| Crystal | Symmetry | Theory | Result |
|---|---|---|---|
| zincite (OZn) | - | RPBE | cell volume 51.04 Å³; number of formula units Z 2 |
| FeIrRuSi | F-43m, #216 | PET-OMat-S (machine-learned potential) | cell volume V (16 atoms) 209.0 Å³ |
| BrCs3O4S | P-43m, #215 | PBEsol+D3 | conventional cell volume 259.9 Å³; number of formula units Z 1; volume per atom 28.88 Å³ |
| AlCOY | P6_3mc, #186 | DFT (r2SCAN) | volume of the unit cell 107.0 Å³; number of formula units Z 2 |
| BaFeP2Rh | I-4m2, #119 | DFT (r2SCAN) | unit-cell volume 189.1 Å³; number of atoms in the cell 10 |
| O6Sr2TiZr | Fm-3m, #225 | rigid-ion Morse (force field) | cell volume V 525.8 Å³; number of formula units Z 4 |
| B2 CoFe | Pm-3m | rVV10 | unit-cell volume (2 atoms) 23.29 Å³; volume per atom 11.64 Å³ |
| Cs3HI2 | P4/mmm | PET-OMat-S+D3(BJ) (machine-learned potential) | conventional cell volume 328.1 Å³; number of formula units Z 1 |
| ZrNi5P2 | Immm | DFT (r2SCAN) | unit cell volume 194.4 Å³; number of atoms in the cell 16 |
| AgNa2P | Cmcm, #63 | r²SCAN+rVV10 | unit cell volume (16 atoms) 337.4 Å³ |
| Nb3NiTa2 | R-3m, #166 | HSE12 | cell volume (hexagonal axes) 306.0 Å³; number of atoms in the cell 18 |
| AuH6Rb2Tl | Fm-3m, #225 | PET-MAD-S 1.6 (machine-learned potential) | volume of the conventional unit cell (Z = 4) 601.3 Å³ |
| Si6Ta2W | C222, #21 | PET-MAD-S 1.6 (machine-learned potential) | volume of the conventional unit cell 249.9 Å³; number of formula units Z 2 |
| CORb | Fmmm, #69 | MACE-MPA-0 (machine-learned potential) | unit-cell volume (Z = 8) 468.7 Å³ |
| F7FeLi4 | F-43m, #216 | DFT (PBE) | volume of the conventional unit cell (48 atoms) 592.1 Å³; volume per atom 12.33 Å³ |
| In3Sr | P6_3/mmc, #194 | PET-OMAD-S (machine-learned potential) | unit cell volume (Z = 2) 220.0 Å³ |